{"compound": "NbP", "space_group": "P-6m2", "method": "MACE-MPA-0 (machine-learned potential)", "volume of the unit cell [Å³]": 30.99, "number of atoms in the cell": 2, "volume per atom [Å³]": 15.50}